Simulation summary

At the DFT (r2SCAN) level, Sc2MgZn8 intermetallic (Immm) shows a d_NN(Zn–Zn) of 2.31 Å, a NN Mg–Zn separation of 2.77 Å and a NN Sc–Zn separation of 2.79 Å.
According to DFT (r2SCAN), the neodymium cobalt germanide Nd2Co3Ge5 (Ibam) has a NN Co–Ge separation of 2.33 Å and a NN Nd–Ge separation of 2.92 Å.